First-principles data

CaGeMg (P4/nmm) was studied in r²SCAN, where its conventional cell volume equals 141.5 Å³ and its number of atoms in the cell equals 6. Within r²SCAN, MoNb₅ (P4/mmm) is found to have a conventional cell volume (Z = 1) of 105.1 Å³ and a volume per atom of 17.52 Å³. Within r²SCAN, Ca₃Cu₂Ni₄ (C2/m) is found to have a conventional cell volume of 315.7 Å³, a number of atoms in the cell of 18 and a volume per atom of 17.54 Å³. Within r²SCAN, N₂RbScZn (P4̄m2) is found to have a conventional cell volume (Z = 1) of 94.73 Å³ and a volume per atom of 18.95 Å³. Within r2SCAN+D3(BJ)-ATM, Cu3Au-type Ir₃Nb is found to have a conventional cell volume of 58.98 Å³ and a number of formula units Z of 1. Within PBEsol, C₂GaSnZr₄ (P6̄m2) is found to have a conventional cell volume (8 atoms) of 136.8 Å³. BiCr₂Si (P4/nmm) was studied in r2SCAN+rVV10, where its conventional cell volume (8 atoms) equals 142.2 Å³ and its volume per atom equals 17.78 Å³. Within PBEsol, NiPdTi₄ (P4/mmm) is found to have a conventional cell volume (Z = 1) of 89.03 Å³. Within r²SCAN, BaCdS₂ (P3m1) is found to have a conventional cell volume of 119.3 Å³ and a number of atoms in the cell of 4. NSc (P6̄m2) was studied in PBE, where its conventional cell volume equals 23.59 Å³, its number of atoms in the cell equals 2 and its volume per atom equals 11.80 Å³. Hf3In2Al (P4/mmm) was studied in HSEsol, where its conventional cell volume (Z = 1) equals 120.1 Å³. MnP2 (P6/mmm) was studied in HSE06 (remark: not the ground state), where its conventional cell volume equals 45.38 Å³ and its number of formula units Z equals 1. Within r²SCAN, scheelite-type O₄RbTc (I4₁/a) is found to have a conventional cell volume of 448.6 Å³ and a number of formula units Z of 4. Within PBEsol0+SOC, ordered Cd₀.₅Hg₀.₅Se₀.₂₅Te₀.₇₅ (R3m) is found to have a conventional cell volume (hexagonal axes, 24 atoms) of 772.9 Å³. Within PBE, rock-salt NZr is found to have a conventional cell volume of 96.34 Å³ and a number of formula units Z of 4. SSe₃Sn₅Te (I4mm) was studied in r²SCAN, where its conventional cell volume equals 566.5 Å³ and its number of formula units Z equals 2.